Simulation summary

1. HgY$_5$Se$_4$ (I4/m, no. 87): r²SCAN+rVV10 volume-normalized absorption cross section of a small nanosphere in water (400–700 nm) 28 μm²/μm³, volume-normalized absorption cross section of a small nanosphere in water (700–1350 nm) 7.6 μm²/μm³
2. SnCu$_3$P$_7$ (P2$_1$/m, no. 11), temperature: 300: r²SCAN max. principal κ$_L$ (300 K, BTE, r2SCAN) 3.62 W/m-K, isotope-pure κ$_{ph}$ at room temperature, averaged over directions (BTE, r2SCAN) 3.00 W/m-K, four-phonon (4ph) share of scattering among the phonons responsible for heat transport at room temperature from the Peierls–Boltzmann equation in r2SCAN 11.8 %, phonon mean free path at which the normalized cumulative κ$_L$ reaches 0.5 (BTE with r2SCAN, T = 300 K) 30.1 nm, lattice thermal conductivity κ$_a$ at room temperature from r2SCAN BTE calculations 3.02 W/m-K, r2SCAN lattice thermal conductivity κ$_L$ in the b direction at room temperature from the phonon Boltzmann equation 2.85 W/m-K
3. BaTa$_2$O$_6$ (barium metatantalate) (P$\bar{3}$1m, no. 162), N$_\text{O}$: r²SCAN with HSE06 band edges (remark: further charges may be stable) charge-state transition level (+3/+2) under the CBM 5.48 eV, charge-state transition level (+2/+1) referenced to the VBM 1.52 eV, charge-state transition level (+2/+1) under the CBM 4.41 eV, charge-state transition level (+1/−1) referenced to the VBM 1.78 eV, charge-state transition level (+1/−1) under the CBM 4.16 eV
4. MgTa$_2$O$_6$ (magnesium tantalate) (P321, no. 150): r²SCAN (remark: signs depend on the cell's orientation) piezoelectric charge constant (d$_{11}$) 0.0 pC/N, piezoelectric charge constant (d$_{14}$) 5.1 pC/N
5. InMgYCa (F$\bar{4}$3m, no. 216): r²SCAN heat of formation -0.38 eV per atom
6. W$_3$UK$_2$O$_{12}$ (R$\bar{3}$m, no. 166): r²SCAN+U U magnetic moment 1.13 Bohr magnetons, W magnetic moment 0.15 Bohr magnetons
7. Pt$_3$Ni$_4$Co (P4/mmm, no. 123): r²SCAN (remark: metallic, and in good metals electrons carry most of the heat) B/G ratio 2.63, longitudinal sound velocity 4.88 km s⁻¹, shear-wave speed c$_s$ 2.45 km s⁻¹, average acoustic velocity 2.75 km s⁻¹, θ$_D$ 352 K, minimal lattice thermal conductivity (k$_{min}$) 1.0 W/m-K
8. Sn$_2$PtRh (P$\bar{3}$m1, no. 164): r²SCAN lightness (L*) 79, a* 5, CIE b* 6, colour coordinate C* (CIELAB) 8